At the r2SCAN level, Rh3ScC (Pm-3m) shows a volume of the unit cell (Z = 1) of 67.38 Å³.
According to PET-MAD-S 1.6 (machine-learned potential), GaZr2Mg (P4/mmm) has a volume of the conventional unit cell of 79.92 Å³ and a number of formula units Z of 1.
According to PBEsol, K3O4F (I4/mmm) has a unit cell volume (Z = 2) of 273.2 Å³ and a volume per atom of 17.08 Å³.
According to SevenNet-l3i5 (machine-learned potential), Ag5Pt3Ni (Imm2) has a volume of the unit cell (18 atoms) of 297.6 Å³.